First-principles data

| Crystal | Space group | Theory | Result |
|---|---|---|---|
| Ir<sub>9</sub>Si<sub>5</sub> | P-3m1, No. 164 | r²SCAN | unit cell volume (Z = 1) 203.0 Å³ |
| Ba<sub>3</sub>Ca | Pm-3m, No. 221 | r²SCAN | conventional cell volume 243.4 Å³; number of formula units Z 1; volume per atom 60.84 Å³ |
| BaSbTe<sub>3</sub> | P2<sub>1</sub>2<sub>1</sub>2<sub>1</sub>, No. 19 | r²SCAN | conventional cell volume (Z = 8) 1474 Å³ |
| Sr6S5Se | C2/m | optB88-vdW | unit cell volume 678.3 Å³; number of atoms in the cell 24 |